DFT results

r2SCAN and r2SCAN+rVV10 predicts that BaAg2GeTeS3 [P1, #1] (remark: signs depend on the cell's orientation) has a Pockels coefficient (r53) of -8.11 pm/V, a Pockels coefficient (r43) of -6.16 pm/V, a Pockels coefficient (r13) of 5.29 pm/V, a Pockels coefficient (r23) of -3.40 pm/V, a Pockels coefficient (r62) of -3.38 pm/V and a Pockels coefficient (r33) of 3.19 pm/V.
r2SCAN and r2SCAN+rVV10 gives InS [R3m] (remark: signs depend on the cell's orientation) a Pockels coefficient (r22) of -2.65 pm/V, a Pockels coefficient (r33) of -0.74 pm/V, a Pockels coefficient (r51) of 0.27 pm/V and a Pockels coefficient (r13) of 0.13 pm/V.
r2SCAN and r2SCAN+rVV10 gives GaSiPS [P3m1] (remark: signs depend on the cell's orientation) a Pockels coefficient (r33) of 0.84 pm/V, a Pockels coefficient (r51) of -0.55 pm/V, a Pockels coefficient (r22) of -0.43 pm/V and a Pockels coefficient (r13) of -0.31 pm/V.
r2SCAN and r2SCAN+rVV10 predicts that AgCuAl2Te4 [I-4, #82] (remark: signs depend on the cell's orientation) has a Pockels coefficient (r41) of 3.03 pm/V, a Pockels coefficient (r63) of 2.78 pm/V, a Pockels coefficient (r51) of -0.50 pm/V and a Pockels coefficient (r13) of -0.50 pm/V.
r²SCAN gives Sr2TaN3 [Cmc21, #36] (remark: signs depend on the cell's orientation) a Pockels coefficient (r33) of 3.05 pm/V, a Pockels coefficient (r23) of -1.61 pm/V, a Pockels coefficient (r42) of -1.52 pm/V, a Pockels coefficient (r13) of -1.05 pm/V and a Pockels coefficient (r51) of -0.61 pm/V.
r2SCAN and r2SCAN+rVV10 gives C4H12BKO12Sr [P1, #1] (remark: signs depend on the cell's orientation) a Pockels coefficient (r33) of -0.82 pm/V, a Pockels coefficient (r13) of -0.67 pm/V, a Pockels coefficient (r22) of 0.66 pm/V, a Pockels coefficient (r43) of -0.47 pm/V, a Pockels coefficient (r12) of -0.42 pm/V and a Pockels coefficient (r41) of 0.39 pm/V.
r²SCAN predicts that La2Cu2O2TeSe [P4mm] (remark: signs depend on the cell's orientation) has a Pockels coefficient (r51) of 0.96 pm/V, a Pockels coefficient (r33) of 0.94 pm/V and a Pockels coefficient (r13) of -0.64 pm/V.
r²SCAN predicts that CaGe4O9 [C2] (remark: signs depend on the cell's orientation) has a Pockels coefficient (r43) of 0.22 pm/V and a Pockels coefficient (r52) of 0.04 pm/V.
r²SCAN predicts that CaAl2O4 [P21] (remark: signs depend on the cell's orientation) has a Pockels coefficient (r43) of -0.07 pm/V and a Pockels coefficient (r63) of -0.02 pm/V.
r2SCAN and r2SCAN+rVV10 gives MgGa2SnAs4 [I-42m] (remark: signs depend on the cell's orientation) a Pockels coefficient (r63) of -2.97 pm/V and a Pockels coefficient (r41) of -2.73 pm/V.
r2SCAN and r2SCAN+rVV10 gives Cd4TeSe2S [I-42m] (remark: signs depend on the cell's orientation) a Pockels coefficient (r41) of 4.01 pm/V and a Pockels coefficient (r63) of 4.00 pm/V.
r²SCAN gives Hg3AsS4Br [P63mc, #186] (remark: signs depend on the cell's orientation) a Pockels coefficient (r33) of 4.41 pm/V, a Pockels coefficient (r51) of -2.76 pm/V and a Pockels coefficient (r13) of 0.54 pm/V.
r2SCAN and r2SCAN+rVV10 predicts that Au2In2Se3S [C2, #5] (remark: signs depend on the cell's orientation) has a Pockels coefficient (r22) of -1.25 pm/V and a Pockels coefficient (r32) of 1.21 pm/V.
r²SCAN predicts that Sr4Sn4O11 [P1] (remark: signs depend on the cell's orientation) has a Pockels coefficient (r23) of 7.95 pm/V, a Pockels coefficient (r13) of 5.26 pm/V, a Pockels coefficient (r32) of 4.56 pm/V, a Pockels coefficient (r31) of -3.67 pm/V, a Pockels coefficient (r33) of 3.21 pm/V and a Pockels coefficient (r63) of -1.47 pm/V.
r²SCAN gives CaAlPO [Pmc21, #26] (remark: signs depend on the cell's orientation) a Pockels coefficient (r33) of 1.29 pm/V, a Pockels coefficient (r23) of 0.62 pm/V, a Pockels coefficient (r13) of 0.42 pm/V, a Pockels coefficient (r42) of 0.17 pm/V and a Pockels coefficient (r51) of 0.07 pm/V.
r²SCAN predicts that B2SeS2 [I41md, #109] (remark: signs depend on the cell's orientation) has a Pockels coefficient (r13) of -0.52 pm/V, a Pockels coefficient (r51) of -0.44 pm/V and a Pockels coefficient (r33) of -0.30 pm/V.